First-principles data

ordered Pb2ZnSe0.5Te2.5 (P3m1)
functional: DFT (r2SCAN)
remark: doubtful: this method may have relaxed the cell to another structure than the given one
harmonic mean of the directional hole effective masses: 0.724 m0

MgHg3S4 (P-43m)
functional: DFT-PBEsol
harmonic mean of the directional hole effective masses: 0.156 m0
G_VRH: 15.95 GPa
Young's modulus E in the Hill approximation: 43.92 GPa
elastic stiffness c11: 70.86 GPa
elastic stiffness c12: 53.55 GPa

calcium dicarbide (I4/mmm), (001)-plane biaxial strain: +3%
functional: AM05
harmonic mean of the directional hole effective masses: 2.086 m0
E_strained − E_unstrained: 9.072 meV atom⁻¹
mean in-plane stress σ∥ (positive = tensile): 3.061 GPa

Hf2SnGeO8 (Cmmm), on the lattice of Hf2TiGeO8
functional: DFT-PBEsol
harmonic mean of the directional hole effective masses: 1.667 m0
G_VRH: 102.5 GPa
Young's modulus E in the Hill approximation: 272.1 GPa
Hill-averaged Poisson ratio: 0.327
isotropic aggregate VP: 6.890 km s⁻¹

Sr2Al2Si2P3N3 (P1)
functional: BLYP
remark: doubtful
harmonic mean of the directional hole effective masses: 0.692 m0

zinc zirconate (R3c)
functional: mTASK
remark: doubtful
harmonic mean of the directional hole effective masses: 3.135 m0

ordered Cs0.5Na0.5AgTe (P-3m1)
functional: DFT (r2SCAN)
harmonic mean of the directional hole effective masses: 0.213 m0

inverse spinel dimagnesium titanate (Imma), (001)-plane biaxial strain: +3%
functional: DFT-PBEsol
remark: doubtful
harmonic mean of the directional hole effective masses: 2.799 m0